Simulation summary

Bi2Ag [#139] by PET-MAD-S 1.6 (machine-learned potential) → unit cell volume (6 atoms) 162.5 Å³
Cd6SSe2Te3 [Pm] by MACE-MPA-0 (machine-learned potential) → unit cell volume 390.2 Å³, number of atoms in the cell 12
matlockite-type strontium fluoride chloride [#129] by PBE → unit cell volume (6 atoms) 122.5 Å³, volume per atom 20.41 Å³
ordered Ta0.5Nb0.5C [#25] by PBEsol → unit cell volume 45.37 Å³, number of atoms in the cell 4
SnCaGeCl6 [#102] by r2SCAN+rVV10 → unit-cell volume (18 atoms) 510.1 Å³, volume per atom 28.34 Å³
HfTi2Si3 [C2/c] by PET-OMat-S (machine-learned potential) → conventional cell volume 378.4 Å³, number of atoms in the cell 24
AgSeS2 [#5] by PBE → unit-cell volume 391.0 Å³, number of formula units Z 4
CaSrF2 [#166] by HSE06 → unit cell volume (hexagonal axes) 280.1 Å³, number of formula units Z 3
Al3Pd2Sm [#191] by AM05 → volume of the unit cell 105.0 Å³, number of atoms in the cell 6, volume per atom 17.50 Å³
NaLiTa2O6 [R32] by SevenNet-l3i5+D3(BJ) (machine-learned potential) → conventional cell volume (hexagonal axes) 341.1 Å³, number of formula units Z 3
cadmium tin diphosphide (CdSnP2) [#115] by r2SCAN → cell volume (Z = 1) 101.8 Å³, volume per atom 25.46 Å³
Al3CoHf3Si2 [#189] by r2SCAN → cell volume V (Z = 1) 143.8 Å³, volume per atom 15.98 Å³
Au3Al5 [Pmmm] by EAM (force field) → unit cell volume 135.2 Å³, number of atoms in the cell 8
TiGe2O6 [#5] by rigid-ion Morse (force field) → volume of the unit cell (18 atoms) 317.1 Å³
Ti4BeB [P4/nbm] by r2SCAN → volume of the conventional unit cell 162.2 Å³, number of atoms in the cell 12
Ni3Rh4Pt [#25] by r2SCAN → unit cell volume 103.9 Å³, number of formula units Z 1
Ni9SnMn2 [#164] by HSE06 → volume of the unit cell 144.7 Å³, number of atoms in the cell 12
Mn40Fe15P [P1] by r2SCAN → cell volume 754.3 Å³, number of formula units Z 1, volume per atom 13.47 Å³
Cu3Rb2KAs2 [#166] by PBEsol → cell volume V (hexagonal axes) 616.0 Å³, number of atoms in the cell 24
GaIn2N3 [#44] by r2SCAN → volume of the unit cell 168.9 Å³, number of atoms in the cell 12
ordered GeSe0.5S1.5 [#8] by PBE+D3(BJ) → volume of the conventional unit cell (12 atoms) 313.3 Å³
ordered Rb0.2Cs0.8F [#12] by PET-MAD-S 1.6 (machine-learned potential) → unit cell volume (20 atoms) 523.8 Å³
Si3B4O12 [Fdd2] by r2SCAN+rVV10 → unit-cell volume 1936 Å³, number of atoms in the cell 152
Zn2Li3NaO4 [#5] by r2SCAN → cell volume V 213.0 Å³, number of atoms in the cell 20